DFT results

When the (010) surface of AgBS2 [C2/c] (ending in 2 S over Ag) is calculated with r2SCAN+rVV10, the mean tensile surface stress (τ11 + τ22)/2 is 0.5 N/m.
We ran r2SCAN+rVV10 on a (001)-oriented Si2NCl5 surface [P21/c, No. 14] (top layer Cl, then Cl, Cl, Si and N) and found that its mean tensile surface stress (τ11 + τ22)/2 is 0.0 N/m.
We ran r2SCAN+rVV10 on a (010)-oriented beta-ReCl4 surface [P2/c, No. 13] (top layer Cl, then Cl) and found that its mean tensile surface stress (τ11 + τ22)/2 is 0.0 N/m.
We ran r2SCAN+rVV10 on the (101) surface of Cd2Zn2TeSe3 [C2] (ending in ZnSe over Cd2TeSe) and found that its mean tensile surface stress (τ11 + τ22)/2 is 0.3 N/m.
When a (101)-oriented PrPd2Si2 surface [I4/mmm, No. 139] (top layer a half layer of Pr, then Pd) is calculated with DFT (r2SCAN), the mean tensile surface stress (τ11 + τ22)/2 is 1.2 N/m.
We ran DFT (r2SCAN) on a (10-12)-oriented LaPd2In surface [P63/mmc, No. 194] (top layer Pd, then LaPd) and found that its mean tensile surface stress (τ11 + τ22)/2 is 0.7 N/m.
We ran DFT (r2SCAN) on a (010)-oriented La2Pd3Al5 surface [Ibam, No. 72] (top layer Al, then LaPd) and found that its mean tensile surface stress (τ11 + τ22)/2 is 0.6 N/m.
When a (001)-oriented BiZr2O2 surface [I4/mmm, No. 139] (top layer a half layer of Bi, then Zr) is calculated with DFT (r2SCAN), the mean tensile surface stress (τ11 + τ22)/2 is 4.9 N/m.
We ran DFT (r2SCAN) on a (0001)-oriented hexagonal Ti5Si3 surface (top layer a half layer of Ti, then Ti3Si3) and found that its mean tensile surface stress (τ11 + τ22)/2 is 1.4 N/m.
We ran DFT (r2SCAN) on a (100)-oriented Ho2CdGe2 surface [P4/mbm, No. 127] (top layer a half layer of Cd, then Ge) and found that its mean tensile surface stress (τ11 + τ22)/2 is 0.6 N/m.
We ran DFT (r2SCAN) on a (001)-oriented Ba4Sn2O surface [P21/m, No. 11] (top layer Ba, then Ba and SnO) and found that its mean tensile surface stress (τ11 + τ22)/2 is 0.4 N/m.
When a (010)-oriented AgTe2Se4 surface [P-1, No. 2] (top layer a half layer of Ag, then Se) is calculated with r2SCAN+rVV10, the mean tensile surface stress (τ11 + τ22)/2 is -0.4 N/m.
When the (111) surface of Co2CrGa [Fm-3m] (ending in half a plane of Ga over Co) is calculated with DFT (r2SCAN), the mean tensile surface stress (τ11 + τ22)/2 is 1.2 N/m.
When a (100)-oriented YScIr2 surface [P4/mmm, No. 123] (top layer a half layer of Ir, then YSc) is calculated with DFT (r2SCAN), the mean tensile surface stress (τ11 + τ22)/2 is 0.4 N/m.
When a (131)-oriented MgPd5 surface [Cmmm, No. 65] (top layer MgPd5, then MgPd5) is calculated with DFT (r2SCAN), the mean tensile surface stress (τ11 + τ22)/2 is 1.9 N/m.
When a (110)-oriented Mg3BN3 surface [P4/mmm, No. 123] (top layer Mg3BN3, then Mg3BN3) is calculated with DFT (r2SCAN), the mean tensile surface stress (τ11 + τ22)/2 is 2.8 N/m.